DFT results

[r²SCAN+rVV10 with HSE06 band edges] MoWS4 (P-6m2, #187), vacant W site (Vac_W): 0–0 transition energy for electron capture starting from charge state 0 = 0.94 eV, reorganization energy for electron capture by the q = 0 defect = 0.06 eV, peak photon energy emitted if electron capture by the 0 charge state is radiative = 0.88 eV, full width at half maximum of the emission band at 300 K for electron capture at charge 0 = 0.13 eV
[HSE] CaZr2Ir2 (I4/mmm), +3% biaxial strain in the (001) plane, other dimensions held: theoretical E_gap = 0.0 eV
[r²SCAN] Sc2InN (R-3m): absorption cross section per unit volume of a small sphere in water from 400 to 700 nm = 18 μm²/μm³, absorption cross section per unit volume of a small sphere in water from 700 to 1350 nm = 6.7 μm²/μm³
[rSCAN] Bi2AuK5 (R-3m, #166): theoretical minimum direct band gap = 0.849 eV